First-principles data

Within r2SCAN, sodium metaborate (NaBO₂) (space group No. 167) is found to have a hole mass (in the ab plane) of 1.3 m_e and a hole mass (along c) of 6.7 m_e. Within r2SCAN, Rh substituting for Pt (site 3 of 3) in Pt3Al (space group P4/mbm) (1 in 24) is found to have a lattice constant a of 5.469 Å, a lattice constant c of 7.862 Å, a mean distance from the doped site to its 12 nearest neighbours of 2.715 Å and a change in volume per atom of -0.315 %.